## Ag2CdSiTe2Se2 (C2, No. 5)
HSE results
theoretical bandgap energy: 1.33 eV

## Sc5SbTe5 (C2/m)
r²SCAN+rVV10 results
ρλ figure of merit along the worst transport axis: 32.8 ×10⁻¹⁶ Ω m²

## AgRhS2 (P2_1/m, No. 11), electron transport
r²SCAN + SOC results
remark: The undoped crystal's own electrons and holes change the coefficient by 10 μV/K or more up to 10¹⁸ per cm³ at 900 K, and the second set's often at heavier doping and lower temperature too. Those values hang on the gap, and on giving electrons and holes the same relaxation time. r2SCAN usually makes a gap too narrow. HSE06 gives these bands a gap of 1.62 eV
absolute Seebeck coefficient S(T = 300 K) at doping level N = 1e+18 cm⁻³: -503 uV/K
absolute Seebeck coefficient S(T = 300 K) at doping level N = 1e+19 cm⁻³: -308 uV/K
absolute Seebeck coefficient S(T = 300 K) at doping level N = 1e+20 cm⁻³: -133 uV/K
absolute Seebeck coefficient S(T = 300 K) at doping level N = 1e+21 cm⁻³: -34 uV/K

## K2CeScSe4 (P2/m)
r²SCAN+rVV10 results
energy above the hull (EAH): 30 meV/atom
cohesion energy: 4.58 eV atom⁻¹
density: 4.22 g/cm³

## LaNdRhIrO6 (R3)
HSE results
remark: 4f levels left out
theoretical smallest direct band-gap energy Eg,dir: 2.44 eV

## GeSbTe3 (R-3, No. 148), electron transport
HSE06 + SOC results
absolute Seebeck coefficient S(T = 300 K) at doping level N = 1e+18 cm⁻³: -208 uV/K
absolute Seebeck coefficient S(T = 300 K) at doping level N = 1e+19 cm⁻³: -77 uV/K
absolute Seebeck coefficient S(T = 300 K) at doping level N = 1e+20 cm⁻³: -72 uV/K

## TaWB3 (Cmcm, No. 63)
r²SCAN results
average volume of tantalum atoms by Bader partitioning: 11.0 Å^3
average volume of tungsten atoms by Bader partitioning: 13.0 Å^3
average volume of boron atoms by Bader partitioning: 8.0 Å^3

## In2GaAlS4 (I-4, No. 82)
PET-MAD-S 1.6 (machine-learned potential) results
lowest q = 0 optical phonon frequency ν_opt (minus sign if imaginary): 31.47 1/cm

## In5Se8 (P-42m, No. 111)
r²SCAN results
remark: the magnetic order is undecided
magnetic moment per atom: 0.08 Bohr magnetons per atom

## TaMoN (001) [P4/nmm] on top of MgTe2O5 (110) [Pbcn]
r²SCAN+rVV10 results
shortest interatomic distance across the interface: 1.88 angstrom
interface dipole: -1.74 eV

## CuZn2Te2I (P3m1, No. 156)
r²SCAN results
volume: 28.3 Å³ per atom

## Ca5V3O13 (P6_3/m, No. 176), (10-11) surface plane
the study of adsorption in HSE06 (starting from r²SCAN's structures) results
HSE06 adsorption energy of OH: 0.39 eV

## Ga0.375Al0.625N/Ga0.75Al0.25N heterojunction, (0001) orientation, at the in-plane lattice constant of In0.125Al0.875N
HSE06 + SOC results
remark: this method failed a lab check: barrier for holes
valence band lineup (first layer measured from the second layer): -0.217 eV

## ZnP2S6 (C2/c, No. 15), lithium atom occupying a zinc lattice site (LiZn)
r²SCAN with HSE06 band edges results
remark: further charges may be stable
(0/-) defect level above the top of the valence band: 0.66 eV
(0/-) defect level below the bottom of the conduction band: 2.38 eV

## MgCu2InGaS5 (Cm, No. 8)
HSE results
highest zone-center phonon frequency of the computed cell: 395.9 1/cm
MgCu2In2S5–MgCu2Ga2S5 mixing energy (Cm endmembers as reference): 3.756 meV/atom

## Na5Y4Si4O16F (I-4, No. 82)
r²SCAN results
remark: signs depend on the cell's orientation
linear electro-optic coefficient r63: 0.29 pm/V
linear electro-optic coefficient r41: 0.22 pm/V
linear electro-optic coefficient r51: 0.02 pm/V